crystal	space group	method	result
YWN3	Pm	r2SCAN meta-GGA	E_coh with spin-orbit coupling 6.34 eV per atom
Sn4Pb	I4/m	HSE06 hybrid DFT	computed VBM–CBM gap 0.00 eV